According to MS2, Al (Fm-3m) has a unit cell volume (4 atoms) of 64.94 Å³.

At the PET-MAD-S 1.6 (machine-learned potential) level, Al5Cu6Ta (Cmmm) shows a unit cell volume of 321.4 Å³ and a number of atoms in the cell of 24.

At the r²SCAN level, PbMgHg2F8 (P2/m) shows a unit cell volume of 173.9 Å³ and a number of atoms in the cell of 12.

According to r²SCAN, Y2Si7O2 (R-3m) has a unit cell volume (hexagonal axes) of 2447 Å³ and a number of formula units Z of 12.

At the r²SCAN+rVV10 level, SnOHF3 (P21/m) shows a unit cell volume of 143.3 Å³ and a number of formula units Z of 2.

At the PBE level, NbV3Li2O8 (R-3m) shows a unit cell volume (hexagonal axes, Z = 3) of 447.9 Å³.

According to r²SCAN, Zn3Ba2 (Cmcm) has a unit cell volume (Z = 4) of 633.6 Å³.

According to SevenNet-0 (machine-learned potential), ZnO (P3m1) has a unit cell volume of 124.1 Å³ and a number of atoms in the cell of 10.

According to r²SCAN+rVV10, ordered RbGa0.5Al0.5S2 (Fddd) has a unit cell volume of 1775 Å³, a number of atoms in the cell of 64 and a volume per atom of 27.74 Å³.

According to HSE06, MnMg3O4 (I4/mmm) (remark: not the ground state) has a unit cell volume (Z = 2) of 156.0 Å³.

At the r²SCAN level, NiSc3Si3 (C2/m) shows a unit cell volume of 466.8 Å³ and a number of atoms in the cell of 28.

According to r²SCAN+rVV10, Be3CdHgSe5 (P21) has a unit cell volume (20 atoms) of 419.6 Å³.

At the r²SCAN level, Ir2FeMo (P4/mmm) shows a unit cell volume (4 atoms) of 54.17 Å³.

At the r²SCAN level, Ga9Pt2Y3 (Immm) shows a unit cell volume (Z = 2) of 512.1 Å³.

According to PBE, Y4S5O (Cm) has a unit cell volume of 442.5 Å³ and a number of formula units Z of 2.

According to AM05, IrLu (P63/mmc) has a unit cell volume of 84.72 Å³ and a number of formula units Z of 2.